Simulation summary

When Bi<sub>2</sub>O<sub>2</sub>Se(101) (I4/mmm)/TiO<sub>2</sub>(110) (P4<sub>2</sub>/mnm) is calculated with r²SCAN+rVV10, the work of separation is 0.38 J/m², the shortest distance across is 2.68 Å and the interface dipole is -0.66 eV.

We ran r²SCAN + spin-orbit coupling on holes in In4AsP3 (Amm2) (remark: The undoped crystal's own electrons and holes change the coefficient by 10 μV/K or more up to 10¹⁸ per cm³ at 900 K, and the second set's often at heavier doping and lower temperature too. Those values hang on the gap, and on giving electrons and holes the same relaxation time. r2SCAN usually makes a gap too narrow. HSE06 gives these bands a gap of 1.06 eV) and found that its Seebeck coefficient at 600 K (doping 1e+18 per cm³) is 594 μV/K, its Seebeck coefficient at 600 K (doping 1e+19 per cm³) is 398 μV/K, its Seebeck coefficient at 600 K (doping 1e+20 per cm³) is 219 μV/K and its Seebeck coefficient at 600 K (doping 1e+21 per cm³) is 83 μV/K.

When KTl2UCl8 (P2/m, #10) is calculated with r²SCAN+rVV10, the effective density of valence states at 300 K is 4.6e+20 per cm³, the distance to the next valence band of its spin is 0.17 eV and the distance to the valence top of the other spin is 0.03 eV.

When AgGaGeSe4 (I-4) (-1.2% uniaxial strain along [100]) is calculated with r²SCAN+D3(BJ)-ATM, the energy relative to the unstrained cell is 0.379 meV/atom and the uniaxial stress, positive in tension is -0.401 GPa.

We ran r2SCAN meta-GGA on SrZn6Ga4 (P-6m2) and found that its width of hyperbolic range is 0.00 eV and its mean interband ε2 from 800 to 2500 nm is 74.

We ran r²SCAN with HSE06 band edges on an oxygen monovacancy in O3-NaRhO<sub>2</sub> and found that its transition level above valence band (0/-1) is 2.43 eV, its transition level below conduction band (0/-1) is 0.79 eV, its transition level above valence band (-1/-2) is 2.87 eV and its transition level below conduction band (-1/-2) is 0.35 eV.

When ScIr<sub>2</sub>Zn (P4/mmm) is calculated with r2SCAN meta-GGA, the shear modulus is 92.4 GPa, the Young's modulus is 240 GPa, the Poisson ratio is 0.30, the density is 13.7 g/cm³, the hydrostatic bulk modulus is 201 GPa and the universal anisotropy index is 0.17.

When Ag<sub>7</sub>Au<sub>3</sub>Sn (P3m1) is calculated with r2SCAN meta-GGA, the mean Bader basin volume (Ag) is 17.8 Å³, the mean Bader basin volume (Au) is 21.4 Å³ and the mean Bader basin volume (Sn) is 18.3 Å³.

We ran DFT (PBEsol) on RhNi<sub>3</sub>Ag<sub>4</sub> (R3m) and found that its formation energy is 0.24 eV/atom.

We ran LDA+U on U3O8 (P-62m) and found that its magnetic moment is 0.18 μB/atom.

We ran r²SCAN+U on BaNi<sub>4</sub>O<sub>8</sub> (P-3m1) and found that its bulk modulus is 94 GPa.

We ran r2SCAN meta-GGA on Na<sub>3</sub>Li<sub>2</sub>Co<sub>3</sub>N<sub>3</sub> (P-62m) and found that its mean spins with what they induce (Co) is 1.71 μB.

We ran r2SCAN meta-GGA on FeRh<sub>4</sub>AuGa<sub>2</sub> (P4/mmm) (ε<sub>biax</sub> = -1.5% in the (001) plane) and found that its density of states within about 0.2 eV of the Fermi level is 0.562 states/eV per atom, its spin polarisation near the Fermi level is -11.03 %, its largest spin moment on one atom is 3.354 μB and its orbital moment of the most magnetic element is 0.057 μB.

We ran r²SCAN+D3(BJ) on InSbTe<sub>3</sub> (R3m) (+1.5% shear, axes [1-100] and [0001]) and found that its lowest optical phonon at the zone centre (negative if imaginary) is 34.51 cm⁻¹.

When CrMn<sub>2</sub>Ir (P4/mmm) is calculated with r²SCAN + spin-orbit coupling, the spin magnetisation is 0.95 T.

We ran DFT (PBEsol) on Sc2AsN (P4/mmm) and found that its transverse speed of sound in a polycrystal is 4.284 km/s and its elastic Debye temperature is 562.3 K.

We ran r2SCAN meta-GGA on CuNiO<sub>2</sub> (P6<sub>3</sub>/mmc) and found that its mean spins with what they induce (Ni) is 1 μB.

We ran r²SCAN+rVV10 on (NH<sub>4</sub>)<sub>2</sub>Zn<sub>5</sub>(HPO<sub>3</sub>)<sub>6</sub>·4H<sub>2</sub>O (P-1) and found that its electron mass within layers is 0.91 m_e, its electron density of states mass is 2.6 m_e, its effective density of conduction states at 300 K is 1.1e+20 per cm³, its distance to the next conduction band is 0.58 eV, its hole mass is 16 m_e and its hole mass within layers is 12 m_e.

We ran r2SCAN meta-GGA on Cu<sub>3</sub>GaS<sub>4</sub> (I-42m) and found that its mean Bader charge (Cu) is 0.63 e, its mean Bader charge (Ga) is 1.28 e and its mean Bader charge (S) is -0.79 e.

We ran r²SCAN+U+rVV10 on Tl6Fe3Br14 (P1) and found that its mean Bader basin volume (Tl) is 31.4 Å³, its mean Bader basin volume (Fe) is 12.3 Å³ and its mean Bader basin volume (Br) is 37.2 Å³.

We ran r²SCAN+U+rVV10 on Li<sub>2</sub>MnSnBr<sub>6</sub> (R3) and found that its distance to the next valence band of its spin is 0.11 eV.

When Nb<sub>2</sub>V<sub>3</sub>Al (P6<sub>3</sub>/mmc) is calculated with r2SCAN meta-GGA, the unscreened plasma energy of free electrons is 3.78 eV, the least unscreened plasma energy over polarisations is 3.70 eV, the lowest plasmon is 19.51 eV, the plasmonic quality −ε1/ε2 at 633 nm is 0.08, the sunlight absorbed by an opaque piece is 37 % and the daylight through a 10 nm film is 17 %.

When La<sub>2</sub>O<sub>2</sub>S(01-11) (P-3m1) covered by CdSiAs<sub>2</sub>(110) (I-42d) is calculated with r²SCAN+rVV10 with HSE06 band edges, the valence offset (film less substrate) is 1.74 eV and the conduction offset (film less substrate) is -0.89 eV.

We ran HSE06 + spin-orbit coupling on holes in the valence band of MgHg<sub>2</sub>Se<sub>2</sub>S (Cmc2<sub>1</sub>) and found that its Seebeck coefficient at 900 K (doping 1e+18 per cm³) is 687 μV/K, its Seebeck coefficient at 900 K (doping 1e+19 per cm³) is 492 μV/K, its Seebeck coefficient at 900 K (doping 1e+20 per cm³) is 300 μV/K and its Seebeck coefficient at 900 K (doping 1e+21 per cm³) is 138 μV/K.